Computed values

Task: estimate the r²SCAN result for Y3Ni3Si (C2/m).
Answer: energy above the convex hull 29 meV per atom, cohesive energy (E$_{coh}$) 4.97 eV/atom, density of states at the Fermi level 0.75 per eV per atom, bare electronic specific heat coefficient γ 12.32 mJ/(mol K²) and volumetric mass density 5.85 g/cc

Task: estimate the r²SCAN result for CaAgGe (calcium silver germanide) (Pnma).
Answer: energy above the convex hull 0.0 meV per atom, cohesive energy (E$_{coh}$) 3.48 eV/atom, density of states at the Fermi level 0.29 per eV per atom, bare electronic specific heat coefficient γ 2.01 mJ/(mol K²) and volumetric mass density 5.70 g/cc

Task: estimate the r²SCAN result for intermetallic Ag$_6$AuBi (P$\bar{6}$m2).
Answer: energy above the convex hull 66 meV per atom, cohesive energy (E$_{coh}$) 2.83 eV/atom, density of states at the Fermi level 0.25 per eV per atom, bare electronic specific heat coefficient γ 4.64 mJ/(mol K²), volumetric mass density 11.6 g/cc and formation energy with SOC 0.048 eV/atom

Task: estimate the r²SCAN result for VRuB$_2$ (vanadium ruthenium boride) (Pmc2$_1$).
Answer: energy above the convex hull 112 meV per atom, cohesive energy (E$_{coh}$) 6.36 eV/atom, density of states at the Fermi level 0.67 per eV per atom, bare electronic specific heat coefficient γ 6.28 mJ/(mol K²) and volumetric mass density 7.72 g/cc

Task: estimate the r²SCAN result for Ra$_2$Cr$_2$OSe$_2$F$_2$ (I4/mmm).
Answer: energy above the convex hull 67 meV per atom, cohesive energy (E$_{coh}$) 4.57 eV/atom, density of states at the Fermi level 0.12 per eV per atom, bare electronic specific heat coefficient γ 2.43 mJ/(mol K²), volumetric mass density 6.94 g/cc and formation energy with SOC -2.401 eV/atom

Task: estimate the r²SCAN result for intermetallic EuPdIn (Pnma).
Answer: energy above the convex hull 0.0 meV per atom, cohesive energy (E$_{coh}$) 3.67 eV/atom, density of states at the Fermi level 0.80 per eV per atom, bare electronic specific heat coefficient γ 5.70 mJ/(mol K²) and volumetric mass density 8.73 g/cc

Task: estimate the r²SCAN result for ZrCoIrIn (F-43m).
Answer: energy above the convex hull 0.0 meV per atom, cohesive energy (E$_{coh}$) 5.54 eV/atom, density of states at the Fermi level 0.31 per eV per atom, bare electronic specific heat coefficient γ 2.88 mJ/(mol K²), volumetric mass density 11.45 g/cc and formation energy with SOC -0.551 eV/atom

Q: What does r²SCAN give for LaCu$_4$As$_3$ (lanthanum copper arsenide) (P4/mmm)?
A: The energy above the convex hull is 42 meV per atom, the cohesive energy (E$_{coh}$) is 3.98 eV/atom, the density of states at the Fermi level is 0.35 per eV per atom, the bare electronic specific heat coefficient γ is 6.56 mJ/(mol K²) and the volumetric mass density is 7.36 g/cc.

Q: What does r²SCAN give for PaPd6Tl (P4/mmm)?
A: The energy above the convex hull is 0.0 meV per atom, the cohesive energy (E$_{coh}$) is 4.74 eV/atom, the density of states at the Fermi level is 0.14 per eV per atom, the bare electronic specific heat coefficient γ is 2.64 mJ/(mol K²), the volumetric mass density is 13.07 g/cc and the formation energy with SOC is -0.627 eV/atom.

Task: estimate the r²SCAN result for intermetallic Y$_8$RhIn$_3$ (P6$_3$mc).
Answer: energy above the convex hull 0.0 meV per atom, cohesive energy (E$_{coh}$) 4.37 eV/atom, density of states at the Fermi level 0.12 per eV per atom, bare electronic specific heat coefficient γ 3.4 mJ/(mol K²) and volumetric mass density 5.76 g/cc

Q: What does r²SCAN give for intermetallic Mg$_5$In$_2$ (Ibam)?
A: The energy above the convex hull is 0.0 meV per atom, the cohesive energy (E$_{coh}$) is 2.03 eV/atom, the density of states at the Fermi level is 0.35 per eV per atom, the bare electronic specific heat coefficient γ is 5.74 mJ/(mol K²) and the volumetric mass density is 3.64 g/cc.

Task: estimate the r²SCAN result for intermetallic LaPdPt$_2$ (R$\bar{3}$m).
Answer: energy above the convex hull 3 meV per atom, cohesive energy (E$_{coh}$) 5.82 eV/atom, density of states at the Fermi level 0.64 per eV per atom, bare electronic specific heat coefficient γ 6.08 mJ/(mol K²), volumetric mass density 13.68 g/cc and formation energy with SOC -0.954 eV/atom

Task: estimate the r²SCAN result for HfBeSi (hafnium beryllium silicide) (P6$_3$/mmc).
Answer: energy above the convex hull 0.0 meV per atom, cohesive energy (E$_{coh}$) 5.63 eV/atom, density of states at the Fermi level 0.12 per eV per atom, bare electronic specific heat coefficient γ 0.84 mJ/(mol K²), volumetric mass density 8.52 g/cc and formation energy with SOC -0.684 eV/atom

Q: What does r²SCAN give for Ca2Pd2Cu (Fdd2)?
A: The energy above the convex hull is 16 meV per atom, the cohesive energy (E$_{coh}$) is 3.81 eV/atom, the density of states at the Fermi level is 0.36 per eV per atom, the bare electronic specific heat coefficient γ is 4.20 mJ/(mol K²) and the volumetric mass density is 5.73 g/cc.

Q: What does r2SCAN+rVV10 give for Ba$_2$CaAg$_3$Sb$_4$ (barium calcium silver antimonide) (P$\bar{4}$m2)?
A: The energy above the convex hull is 47 meV per atom, the cohesive energy (E$_{coh}$) is 3.49 eV/atom, the density of states at the Fermi level is 0.12 per eV per atom, the bare electronic specific heat coefficient γ is 2.8 mJ/(mol K²), the volumetric mass density is 6.51 g/cc and the formation energy with SOC is -0.755 eV/atom.

Task: estimate the r²SCAN result for ScRhGe (scandium rhodium germanide) (P4/nmm).
Answer: energy above the convex hull 102 meV per atom, cohesive energy (E$_{coh}$) 5.40 eV/atom, density of states at the Fermi level 0.42 per eV per atom, bare electronic specific heat coefficient γ 3.00 mJ/(mol K²) and volumetric mass density 7.03 g/cc

Q: What does r²SCAN give for MgIr$_6$P$_4$ (magnesium iridium phosphide) (P$\bar{6}$m2)?
A: The energy above the convex hull is 113 meV per atom, the cohesive energy (E$_{coh}$) is 5.75 eV/atom, the density of states at the Fermi level is 0.43 per eV per atom, the bare electronic specific heat coefficient γ is 11.2 mJ/(mol K²), the volumetric mass density is 13.93 g/cc and the formation energy with SOC is -0.443 eV/atom.

Q: What does r²SCAN give for intermetallic Ba$_2$Pd$_4$InSn (P$\bar{3}$m1)?
A: The energy above the convex hull is 20 meV per atom, the cohesive energy (E$_{coh}$) is 3.98 eV/atom, the density of states at the Fermi level is 0.46 per eV per atom, the bare electronic specific heat coefficient γ is 8.64 mJ/(mol K²), the volumetric mass density is 7.45 g/cc and the formation energy with SOC is -0.709 eV/atom.

Q: What does r²SCAN give for Ca$_4$In$_3$Ge$_4$ (calcium indium germanide) (C2/m)?
A: The energy above the convex hull is 24 meV per atom, the cohesive energy (E$_{coh}$) is 3.41 eV/atom, the density of states at the Fermi level is 0.26 per eV per atom, the bare electronic specific heat coefficient γ is 6.8 mJ/(mol K²) and the volumetric mass density is 4.92 g/cc.

Task: estimate the r²SCAN result for Ca$_3$Ag$_2$Zn$_2$P$_4$ (calcium silver zinc phosphide) (P$\bar{3}$m1).
Answer: energy above the convex hull 42 meV per atom, cohesive energy (E$_{coh}$) 3.41 eV/atom, density of states at the Fermi level 0.03 per eV per atom, bare electronic specific heat coefficient γ 0.8 mJ/(mol K²) and volumetric mass density 4.40 g/cc

Q: What does r²SCAN give for LaY3S4 (Pm-3m)?
A: The energy above the convex hull is 47 meV per atom, the cohesive energy (E$_{coh}$) is 5.78 eV/atom, the density of states at the Fermi level is 0.49 per eV per atom, the bare electronic specific heat coefficient γ is 9.28 mJ/(mol K²) and the volumetric mass density is 4.97 g/cc.

Task: estimate the r²SCAN result for Y5Sn (Cmmm).
Answer: energy above the convex hull 114 meV per atom, cohesive energy (E$_{coh}$) 4.25 eV/atom, density of states at the Fermi level 0.97 per eV per atom, bare electronic specific heat coefficient γ 13.68 mJ/(mol K²), volumetric mass density 5.14 g/cc and formation energy with SOC -0.271 eV/atom

Task: estimate the r²SCAN result for NaCuCrS$_3$ (sodium copper chromium sulfide) (P2$_1$/m).
Answer: energy above the convex hull 72 meV per atom, cohesive energy (E$_{coh}$) 3.76 eV/atom, density of states at the Fermi level 0.32 per eV per atom, bare electronic specific heat coefficient γ 4.56 mJ/(mol K²) and volumetric mass density 3.55 g/cc

Q: What does r2SCAN+rVV10 give for Ba$_2$MnSe$_4$ (barium manganese selenide) (Pnma)?
A: The energy above the convex hull is 84 meV per atom, the cohesive energy (E$_{coh}$) is 4.27 eV/atom, the density of states at the Fermi level is 0.28 per eV per atom, the bare electronic specific heat coefficient γ is 4.62 mJ/(mol K²) and the volumetric mass density is 5.32 g/cc.

Q: What does r²SCAN give for intermetallic TaNi$_9$In$_2$ (P4/mmm)?
A: The energy above the convex hull is 23 meV per atom, the cohesive energy (E$_{coh}$) is 4.73 eV/atom, the density of states at the Fermi level is 0.55 per eV per atom, the bare electronic specific heat coefficient γ is 15.5 mJ/(mol K²), the volumetric mass density is 10.5 g/cc and the formation energy with SOC is -0.177 eV/atom.

Q: What does r²SCAN give for Sr4GeSi3 (Pmm2)?
A: The energy above the convex hull is 4 meV per atom, the cohesive energy (E$_{coh}$) is 3.72 eV/atom, the density of states at the Fermi level is 0.27 per eV per atom, the bare electronic specific heat coefficient γ is 5.12 mJ/(mol K²) and the volumetric mass density is 3.77 g/cc.

Q: What does r²SCAN give for intermetallic BaPt$_5$ (P6/mmm)?
A: The energy above the convex hull is 0.0 meV per atom, the cohesive energy (E$_{coh}$) is 5.64 eV/atom, the density of states at the Fermi level is 0.50 per eV per atom, the bare electronic specific heat coefficient γ is 7.08 mJ/(mol K²), the volumetric mass density is 15.9 g/cc and the formation energy with SOC is -0.534 eV/atom.
In experiments on it, the density is 16.21 g/cm³ (CaCu5 type, X-ray density, X-ray powder diffraction).

Task: estimate the r²SCAN result for intermetallic Sc$_5$PtZn$_4$ (P4/mmm).
Answer: energy above the convex hull 12 meV per atom, cohesive energy (E$_{coh}$) 3.77 eV/atom, density of states at the Fermi level 0.67 per eV per atom, bare electronic specific heat coefficient γ 15.7 mJ/(mol K²), volumetric mass density 6.18 g/cc and formation energy with SOC -0.595 eV/atom

Q: What does r2SCAN+rVV10 give for Cs$_3$Pb$_4$Cl$_{12}$ (cesium lead chloride) (Im$\bar{3}$)?
A: The energy above the convex hull is 63 meV per atom, the cohesive energy (E$_{coh}$) is 3.26 eV/atom, the density of states at the Fermi level is 0.17 per eV per atom, the bare electronic specific heat coefficient γ is 7.8 mJ/(mol K²), the volumetric mass density is 4.04 g/cc and the formation energy with SOC is -1.597 eV/atom.

Q: What does r²SCAN give for YRh$_4$B$_4$ (yttrium rhodium boride) (P4$_2$/n)?
A: The energy above the convex hull is 6 meV per atom, the cohesive energy (E$_{coh}$) is 6.28 eV/atom, the density of states at the Fermi level is 0.24 per eV per atom, the bare electronic specific heat coefficient γ is 5.22 mJ/(mol K²) and the volumetric mass density is 8.11 g/cc.
In experiments on YRh4B4 (CeCo4B4 type, P42/nmc), the Sommerfeld coefficient is 21.96 mJ/(mol K²) (heat capacity).

Q: What does r²SCAN give for Au$_8$Zn$_2$Si (gold zinc silicide) (Cm)?
A: The energy above the convex hull is 43 meV per atom, the cohesive energy (E$_{coh}$) is 3.25 eV/atom, the density of states at the Fermi level is 0.22 per eV per atom, the bare electronic specific heat coefficient γ is 5.6 mJ/(mol K²), the volumetric mass density is 15.01 g/cc and the formation energy with SOC is -0.077 eV/atom.

Q: What does r²SCAN give for gamma′-Ni$_3$Ga?
A: The energy above the convex hull is 0.0 meV per atom, the cohesive energy (E$_{coh}$) is 4.48 eV/atom, the density of states at the Fermi level is 0.52 per eV per atom, the bare electronic specific heat coefficient γ is 4.92 mJ/(mol K²) and the volumetric mass density is 9.21 g/cc.
Experiment gives Ni3Ga (Pm-3m) a Sommerfeld coefficient of 24 mJ/(mol K²) (Cu3Au type).